DFT results

Compound, Space group, Method, Result
monoclinic Hf4Ta4Ga3Si, No. 3, HSE, unit cell volume 214.4 Å³; number of atoms in the cell 12
tetragonal Pb4ZnS5, No. 79, HSE, volume of the unit cell (20 atoms) 500.5 Å³; volume per atom 25.03 Å³
orthorhombic LiCaN, No. 62, optB86b-vdW, volume of the conventional unit cell 168.7 Å³; number of atoms in the cell 12
tetragonal Pd5Pb7, No. 107, GGA-PBEsol, cell volume V 542.9 Å³; number of formula units Z 2
orthorhombic RuOCl2, No. 71, LDA, conventional cell volume 136.4 Å³; number of formula units Z 2; volume per atom 17.05 Å³
monoclinic TaSi5Ge6, No. 5, r²SCAN, volume of the conventional unit cell 531.9 Å³; number of atoms in the cell 24
RuW3CN3, P-6m2, PET-OMAD-S (machine-learned potential), unit cell volume (8 atoms) 80.57 Å³
tetragonal CsLiCl2, No. 129, PET-OMAD-S (machine-learned potential), unit cell volume 219.2 Å³; number of formula units Z 2
TaZn2, Fd-3m, mBEEF, unit cell volume 342.1 Å³; number of formula units Z 8
tetragonal ScAuSb2, No. 129, r²SCAN, unit-cell volume (8 atoms) 179.9 Å³
monoclinic Pb6Se5Te, No. 12, BLYP, unit cell volume (Z = 2) 794.6 Å³
Au2Ir2Te5, P21/m, r2SCAN+rVV10, unit cell volume (Z = 4) 852.8 Å³; volume per atom 23.69 Å³
Cd3AlGa2Bi3Te3, Cm, GGA-PBEsol, unit cell volume (Z = 2) 790.0 Å³
cubic V6GaRh, No. 200, MACE-MPA-0 (machine-learned potential), cell volume 108.4 Å³; number of formula units Z 1
monoclinic Sr3Ca3Pt3Ag2Au, No. 5, N12, unit cell volume 620.9 Å³; number of atoms in the cell 24; volume per atom 25.87 Å³
ErHPo, P-6m2, r²SCAN, unit cell volume 60.33 Å³; number of atoms in the cell 3; volume per atom 20.11 Å³